Computed values

| crystal | symmetry | system | method | electronic specific-heat coefficient γ [mJ/(mol K²)] |
|---|---|---|---|---|
| PtCo3Ni | R3m | under uniaxial strain of -1.5% in the [010] direction | PBEsol+DMFT | 69.50 |
| Y2Zr4Pt5Rh | I4/mmm | - | PBEsol+DMFT | 22.14 |
| TaCr2 | Fd-3m | +0.75% biaxial strain in the (111) plane | PBEsol+DMFT | 8.676 |
| Co2Ni3 | C2/m | - | PBEsol+DMFT | 101.90 |
| CsCl-type VRu | - | external pressure of 16 GPa | PBEsol+DMFT | 8.896 |
| VHf2S2Se4 | C2 | on the lattice of SnHf2S2Se4 | PBEsol+DMFT | 56.961 |
| TaNb2Mo3 | P4/mmm | - | PBEsol+DMFT | 9.246 |
| Ti2Co3Al | Cmmm | (1 0 0) facet, 4.1 Å thick layer | PBEsol+DMFT | 25.896 |